Simulation summary

With r2SCAN, we obtain for Sr2Rh5Cu12 (space group R-3m) an electrons per atom (filled shells, Rh 4d) of 8.5, a band centre from the Fermi level (filled shells, Rh 4d) of -2.57 eV, an electrons per atom (filled shells, Cu 3d) of 9.8 and a band centre from the Fermi level (filled shells, Cu 3d) of -2.74 eV.

With r2SCAN, we obtain for CsHP2O6 (space group P-1) a field gradient Vzz (Cs) of -8.37 ×10²¹ V/m², a field gradient's asymmetry (Cs) of 0.38, a quadrupole coupling size (Cs) of 0.694 MHz, a highest NQR line (Cs) of 0.147 MHz, a field gradient Vzz (H) of 1.64 ×10²¹ V/m² and a field gradient's asymmetry (H) of 0.15.

With SevenNet-l3i5 (machine-learned potential), we obtain for Re5Al (space group Cmmm) a bulk modulus of 298 GPa.

Calculations on NiIrF6 (space group R-3) with r²SCAN+U yield a field gradient's asymmetry (Ni) of 0.00, a field gradient Vzz (F) of 18.1 ×10²¹ V/m² and a field gradient's asymmetry (F) of 0.12.

Calculations on Ca3Lu3As2PS3 (space group Cm) with HSE06 yield a computed band gap of 1.04 eV.

Calculations on FeSnRuO6 (space group P42nm) with r²SCAN+U yield a net moment of 0.22 μB/atom.

Calculations on Mg5Pd2Zn (space group Pbam) with r2SCAN yield a reflectance (450 nm) of 69 %, a reflectance (550 nm) of 75 %, a reflectance (633 nm) of 77 % and a reflectance (650 nm) of 77 %.

With HSE06, we obtain for C on N's site next to Hf on Al's site in wurtzite AlN (space group P63mc) a metastable transition level above valence band (+3/+2) of 0.23 eV and a metastable transition level below conduction band (+3/+2) of 5.37 eV.

With PBEsol+DMFT, we obtain for Ti5Co3 (space group P4/mmm) a largest lasting moment of a d shell in the paramagnet of 0.374 μB, a largest instantaneous moment of a d shell of 1.650 μB and a mass enhancement of the quasiparticles of 1.476.

With r2SCAN, we obtain for CaPt2Zn3 (space group P6/mmm) an interband ε2 (0.5 eV) of 101, an interband ε2 (0.75 eV) of 48, an interband ε2 (1 eV) of 27, an interband ε2 (1.25 eV) of 24, an interband ε2 (1.5 eV) of 17 and an interband ε2 (2 eV) of 9.7.

With r2SCAN, we obtain for RbHo2Cu3S5 (space group Cmcm) an energy of formation of -1.46 eV/atom.

With r2SCAN, we obtain for ZrCu2Zn (space group Fm-3m) a density of 8.06 g/cm³, an energy above competing phases of -3 meV/atom, a cohesive energy of 3.99 eV/atom and a states at Fermi level of 0.31 per eV per atom.

Calculations on CdBe4Te5 (space group I-4m2) (at 600 K) with r²SCAN+rVV10 yield a cubic forces at classical thermal displacements percent of harmonic of 25, a four phonon percent of heat carrying phonons scattering of 20 and a tunnelling percent of conductivity of 3.

With r2SCAN, we obtain for ZrTiCr2Mn2 (space group Imm2) a density of 6.36 g/cm³, an energy above competing phases of 83 meV/atom, a cohesive energy of 3.97 eV/atom and a states at Fermi level of 0.88 per eV per atom.

Calculations on YRu2Ge2B (space group P4/mmm) with r2SCAN yield a shear modulus of 83.0 GPa, a Young's modulus of 214 GPa, a Poisson ratio of 0.29, a density of 7.97 g/cm³, a hydrostatic bulk modulus of 170 GPa and a universal anisotropy index of 1.3.

Calculations on Sb on Ge's site in Be2Ge2AsP3 (space group C2) with r²SCAN with HSE06 band edges yield an emission width at 300 K (hole capture at charge 0) of 0.27 eV.